Hf3TiN4 in Pm-3m; PET-OMAD-S (machine-learned potential); linear CTE α_avg (300 K): 8.880 ×10⁻⁶ K⁻¹; mean Gruneisen parameter ⟨γ⟩ (300 K): 2.249; heat capacity at constant pressure (300 K): 157.28 J/(mol K); entropy at 298.15 K: 164.96 J/(mol K)